Task: estimate the GAM result for Ag1 Al4 Ni3 [Im-3m, cubic].
Answer: unit cell volume (16 atoms) 211.5 Å³

Task: estimate the r2SCAN+rVV10 result for tetragonal strontium tungstate.
Answer: unit cell volume 345.8 Å³, number of formula units Z 4 and volume per atom 14.41 Å³

Q: What does r2SCAN give for NbCo3 [Fmmm]?
A: The unit cell volume (Z = 4) is 194.7 Å³.

Task: estimate the PBEsol result for Cd4 Pb1 Se5 [Imm2, orthorhombic].
Answer: unit cell volume (Z = 2) 601.6 Å³

Q: What does PBEsol give for Al4 Bi1 P2 Sb1 [P-4m2, tetragonal]?
A: The unit cell volume is 200.1 Å³ and the number of formula units Z is 1.

Q: What does r2SCAN give for Al5 Mn1 Rh4 [P4/mmm, tetragonal]?
A: The unit cell volume is 133.3 Å³ and the number of atoms in the cell is 10.

Task: estimate the SevenNet-0 (machine-learned potential) result for Ti2 W1 [I4/mmm, tetragonal].
Answer: unit cell volume (Z = 2) 96.70 Å³

Q: What does r2SCAN give for Cu1 O6 Sr2 Ta1 [I4/m, tetragonal]?
A: The unit cell volume is 249.2 Å³ and the number of atoms in the cell is 20.